DFT results

Formula  Symmetry  Case  Theory  Remark  Result
Ag2TeS3  Cc  S vacancy, site 4a at 0.26 0.46 0.68, in the growth that favours it most  r2SCAN with HSE06 band edges  further charges may be stable  formation energy with Fermi level at valence band top (charge +2) -0.26 eV; formation energy with Fermi level at valence band top (charge +1) 0.39 eV; formation energy with Fermi level at valence band top (charge 0) 0.72 eV
Ca2B6O11  P2_1/c  F-on-O substitution, 4e position (0.07, 0.2, 0.15), grown under conditions most conducive to this defect  r2SCAN with HSE06 band edges  -  formation energy with Fermi level at valence band top (charge +1) -2.82 eV; formation energy with Fermi level at valence band top (charge 0) 3.09 eV; formation energy with Fermi level at valence band top (charge -1) 7.72 eV
CaAcAgTe3  P2_1/m  Ca-site vacancy, under the most favorable growth conditions for the defect  r2SCAN+rVV10 with HSE06 band edges  -  formation energy with Fermi level at valence band top (charge +2) 1.91 eV; formation energy with Fermi level at valence band top (charge -1) 2.27 eV; formation energy with Fermi level at valence band top (charge -2) 2.75 eV
Ca3Ti2O7  Cmc2_1  O interstitial, under the most favorable growth conditions for the defect  r2SCAN with HSE06 band edges  -  formation energy with Fermi level at valence band top (charge +2) 0.14 eV; formation energy with Fermi level at valence band top (charge +1) 0.77 eV; formation energy with Fermi level at valence band top (charge 0) 1.73 eV; formation energy with Fermi level at valence band top (charge -1) 4.66 eV; formation energy with Fermi level at valence band top (charge -2) 7.10 eV
monoclinic Y2O3  C2/m  F-on-O substitution, 4i site, fractional coordinates 0.03, 0, 0.66, growth regime where this defect forms most readily  r2SCAN with HSE06 band edges  -  formation energy with Fermi level at valence band top (charge +1) -4.14 eV; formation energy with Fermi level at valence band top (charge 0) 1.11 eV; formation energy with Fermi level at valence band top (charge -1) 6.46 eV
Ru2Ge3  Pbcn  Si on Ge's site, site 8d at 0.17 0.07 0.59, in the growth that favours it most  r2SCAN with HSE06 band edges  -  formation energy with Fermi level at valence band top (charge 0) 0.04 eV
Cu2GaAlSe4  I-42m  Sm-on-Cu substitution, under the most favorable growth conditions for the defect  r2SCAN with HSE06 band edges  -  formation energy with Fermi level at valence band top (charge +2) 1.34 eV; formation energy with Fermi level at valence band top (charge 0) 3.55 eV
wurtzite InAs  P6_3mc  N-on-As substitution, under the most favorable growth conditions for the defect  r2SCAN+rVV10 with HSE06 band edges  -  formation energy with Fermi level at valence band top (charge 0) 1.69 eV; formation energy with Fermi level at valence band top (charge -1) 3.15 eV
AgCuGa2O4  P-6m2  Sr on Ag's site, in the growth that favours it most  r2SCAN with HSE06 band edges  -  formation energy with Fermi level at valence band top (charge +1) 2.09 eV; formation energy with Fermi level at valence band top (charge 0) 3.67 eV
ZnRh2O4 spinel  -  Zn-site vacancy, under the most favorable growth conditions for the defect  r2SCAN with HSE06 band edges  -  formation energy with Fermi level at valence band top (charge -2) 4.06 eV
InGaN2  Pmc2_1  Ga-site vacancy, assuming phase equilibrium with the bulk decomposition products  r2SCAN with HSE06 band edges  -  formation energy with Fermi level at valence band top (charge +3) 2.99 eV; formation energy with Fermi level at valence band top (charge +2) 3.28 eV; formation energy with Fermi level at valence band top (charge +1) 3.96 eV; formation energy with Fermi level at valence band top (charge 0) 5.54 eV; formation energy with Fermi level at valence band top (charge -3) 10.84 eV
C21H14BrClN2  P-1  Se-on-Cl substitution, assuming phase equilibrium with the bulk decomposition products  r2SCAN+rVV10 with HSE06 band edges  -  formation energy with Fermi level at valence band top (charge +1) 0.02 eV; formation energy with Fermi level at valence band top (charge 0) 0.09 eV; formation energy with Fermi level at valence band top (charge -1) 2.35 eV
Mg4P6N12S  I-43m  S-site vacancy, under the most favorable growth conditions for the defect  r2SCAN with HSE06 band edges  further charges may be stable  formation energy with Fermi level at valence band top (charge +2) -3.10 eV; formation energy with Fermi level at valence band top (charge +1) -1.12 eV; formation energy with Fermi level at valence band top (charge 0) 1.56 eV; formation energy with Fermi level at valence band top (charge -1) 6.96 eV; formation energy with Fermi level at valence band top (charge -2) 12.90 eV; formation energy with Fermi level at valence band top (charge -3) 19.34 eV
chalcopyrite AgGaS2  I-42d  interstitial Ga, in the growth that favours it most  r2SCAN with HSE06 band edges  further charges may be stable  formation energy with Fermi level at valence band top (charge +2) 0.74 eV; formation energy with Fermi level at valence band top (charge +1) 1.24 eV
InAlTe3  Cc  In on Al's site, in the growth that favours it most  r2SCAN+rVV10 with HSE06 band edges  -  formation energy with Fermi level at valence band top (charge 0) 0.04 eV; formation energy with Fermi level at valence band top (charge -2) 4.04 eV
Mg2Zn3SeS4  I-4m2  N-on-S substitution, 4f position, fractional coordinates 0, 0.5, 0.64, optimal growth conditions for forming this defect  r2SCAN with HSE06 band edges  -  formation energy with Fermi level at valence band top (charge +2) 2.48 eV; formation energy with Fermi level at valence band top (charge 0) 2.61 eV; formation energy with Fermi level at valence band top (charge -1) 3.45 eV
BaPd(SO4)2  C2/m  K-on-Ba substitution, under the most favorable growth conditions for the defect  r2SCAN with HSE06 band edges  further charges may be stable  formation energy with Fermi level at valence band top (charge 0) 0.34 eV; formation energy with Fermi level at valence band top (charge -1) 1.70 eV
Ga5As3S3  Pmm2  S interstitial, under the most favorable growth conditions for the defect  r2SCAN with HSE06 band edges  further charges may be stable  formation energy with Fermi level at valence band top (charge 0) 2.24 eV; formation energy with Fermi level at valence band top (charge -2) 5.31 eV
Bi2W2O9  Pbcn  Pb on Bi's site, in the growth that favours it most  r2SCAN with HSE06 band edges  -  formation energy with Fermi level at valence band top (charge 0) 1.61 eV; formation energy with Fermi level at valence band top (charge -1) 2.62 eV
Rb2NaHoF6  I4/m  Rb-site vacancy, under the most favorable growth conditions for the defect  r2SCAN with HSE06 band edges  further charges may be stable  formation energy with Fermi level at valence band top (charge 0) 1.15 eV; formation energy with Fermi level at valence band top (charge -1) 3.65 eV
BiZn2VO6  P-1  vanadium-on-Zn antisite defect, 2i site, fractional coordinates 0.28, 0.39, 0.67, growth regime where this defect forms most readily  r2SCAN with HSE06 band edges  -  formation energy with Fermi level at valence band top (charge +3) -5.77 eV; formation energy with Fermi level at valence band top (charge +2) -4.00 eV; formation energy with Fermi level at valence band top (charge +1) -1.68 eV; formation energy with Fermi level at valence band top (charge 0) 1.41 eV; formation energy with Fermi level at valence band top (charge -1) 4.76 eV
LiNbO3-type ZnSnO3  R3c  O vacancy, in the growth that favours it most  r2SCAN with HSE06 band edges  -  formation energy with Fermi level at valence band top (charge +2) -3.50 eV; formation energy with Fermi level at valence band top (charge 0) 1.53 eV
sulvanite-type Cu3VTe4  P-43m  Si-on-vanadium substitution, under the most favorable growth conditions for the defect  r2SCAN+rVV10 with HSE06 band edges  -  formation energy with Fermi level at valence band top (charge 0) 1.33 eV; formation energy with Fermi level at valence band top (charge -1) 1.42 eV
SrMg2As2  P-3m1  Li-on-Mg substitution, under the most favorable growth conditions for the defect  r2SCAN+rVV10 with HSE06 band edges  -  formation energy with Fermi level at valence band top (charge 0) 0.88 eV; formation energy with Fermi level at valence band top (charge -1) 0.93 eV